DFT results

Formula; Symmetry; Method; Result
Zr2Co; Cmcm; DFT-r2SCAN; "number of electrons in occupied 4d states per Zr atom 3.1; centre of gravity of the occupied Zr 4d states with respect to the Fermi energy -1.85 eV; number of electrons in occupied 3d states per Co atom 7.9; centre of gravity of the occupied Co 3d states with respect to the Fermi energy -1.99 eV"
Ag1 O6 Ru1 Te1; P-31c; DFT-r2SCAN; "number of electrons in occupied 4d states per Ag atom 9.8; centroid of the occupied Ag 4d PDOS (E_VBM = 0) -1.56 eV; number of electrons in occupied 4d states per Ru atom 5.6; centroid of the occupied Ru 4d PDOS (E_VBM = 0) -4.49 eV; number of electrons in occupied 5s states per Te atom 0.8; centroid of the occupied Te 5s PDOS (E_VBM = 0) -10.55 eV"
Au4 Mg4 Sr3; Immm; DFT-r2SCAN; "number of electrons in occupied 5d states per Au atom 9.9; centre of gravity of the occupied Au 5d states with respect to the Fermi energy -4.90 eV"
N2 Nb1 O1 Y1; P1; DFT-r2SCAN; "number of electrons in occupied 2p states per N atom 4.1; centroid of the occupied N 2p PDOS (E_VBM = 0) -2.23 eV"
Al3 Ga1 La2 Pd4; P-4m2; DFT-r2SCAN; "number of electrons in occupied 4s states per Ga atom 1.2; centre of gravity of the occupied Ga 4s states with respect to the Fermi energy -6.45 eV; number of electrons in occupied 4p states per Ga atom 2.1; centre of gravity of the occupied Ga 4p states with respect to the Fermi energy -2.68 eV; number of electrons in occupied 3p states per Al atom 2.0; centre of gravity of the occupied Al 3p states with respect to the Fermi energy -2.62 eV"
Y5Si2Bi2; Cmce; r2SCAN+rVV10; "number of electrons in occupied 6p states per Bi atom 3.8; centre of gravity of the occupied Bi 6p states with respect to the Fermi energy -2.79 eV"
MgSn2Br6; C2/m; r2SCAN+rVV10; "number of electrons in occupied 5s states per Sn atom 1.9; centroid of the occupied Sn 5s PDOS (E_VBM = 0) -4.87 eV; number of electrons in occupied 5p states per Sn atom 1.5; number of electrons in occupied 4p states per Br atom 5.5; centroid of the occupied Br 4p PDOS (E_VBM = 0) -2.25 eV"
Cu4 In1 La1; F-43m; DFT-r2SCAN; "number of electrons in occupied 5s states per In atom 1.2; centroid of the occupied In 5s PDOS (E_VBM = 0) -5.79 eV; number of electrons in occupied 5p states per In atom 2.5; centroid of the occupied In 5p PDOS (E_VBM = 0) -2.42 eV"